SnGeO4 in I-4m2, no. 119 by MACE-MPA-0 (machine-learned potential) → unit cell volume 151.4 Å³, number of formula units Z 2
FeIrGa in P-62m, no. 189 by PET-OMat-S (machine-learned potential) → cell volume V 127.8 Å³, number of atoms in the cell 9
Ru2CuAl6 in Immm by r²SCAN → cell volume 296.1 Å³, number of formula units Z 2
Y2Cr4Ga3N3 in C2/c by r²SCAN → unit cell volume 656.2 Å³, number of atoms in the cell 48
ordered Hg0.25Cd0.75Te in Pmm2, no. 25 by PBEsol → cell volume V 273.9 Å³, number of atoms in the cell 8
VCu in P4/nmm by r²SCAN → unit cell volume (36 atoms) 453.2 Å³
normal spinel Mg2TiO4 in Fd-3m, no. 227 by PET-OMAD-S (machine-learned potential) → cell volume (56 atoms) 588.5 Å³, volume per atom 10.51 Å³
Ga5Sn2 in C2/m, no. 12 by r²SCAN → unit cell volume (14 atoms) 304.4 Å³, volume per atom 21.74 Å³
Al3N2P in P3m1, no. 156 by PBEsol → cell volume V (6 atoms) 79.14 Å³
RbSrCl3 in R-3, no. 148 by r²SCAN → unit cell volume (hexagonal axes) 1089 Å³, number of atoms in the cell 30, volume per atom 36.30 Å³
In2Al4N3As3 in P3m1, no. 156 by N12 → volume of the conventional unit cell (Z = 1) 207.1 Å³
In2GaN3 in Imm2 by PBEsol → cell volume V 168.0 Å³, number of atoms in the cell 12
Au in Fm-3m, no. 225 by PBEsol → unit cell volume (4 atoms) 68.98 Å³
YPd2Si2 in I4/mmm by PBEsol → conventional cell volume (Z = 2) 166.4 Å³
NaSr2Pb2B3N6 in Fmmm by revTPSS → unit cell volume 864.7 Å³, number of formula units Z 4
Hf2TiCrN4 in Pmm2, no. 25 by SevenNet-l3i5 (machine-learned potential) → cell volume V (Z = 1) 85.25 Å³, volume per atom 10.66 Å³
MgPt2Zn2Ga2 in R-3m, no. 166 by PET-MAD-S 1.6 (machine-learned potential) → unit-cell volume (hexagonal axes, 21 atoms) 334.0 Å³
MnScMoO4 in Imma by r2SCAN+U → volume of the unit cell 347.5 Å³, number of atoms in the cell 28
CdZn5S5Se in P3m1, no. 156 by r²SCAN → volume of the unit cell (Z = 1) 251.9 Å³
Li2CdSiSeTe3 in Cm, no. 8 by r2SCAN+rVV10+SOC → cell volume (16 atoms) 451.6 Å³
Sc2FeVO6 in R3, no. 146 by PBEsol (remark: doubtful) → conventional cell volume (hexagonal axes) 316.9 Å³, number of atoms in the cell 30
BaCuCr2O8 in P-1, no. 2 by r²SCAN → unit cell volume 159.6 Å³, number of formula units Z 1
BiCo2GaO5 in Cmcm by r2SCAN+U+rVV10 → unit cell volume (36 atoms) 396.0 Å³
LiZn3 in P63/mmc, no. 194 by PET-MAD-S 1.6 (machine-learned potential) → unit-cell volume 110.2 Å³, number of atoms in the cell 8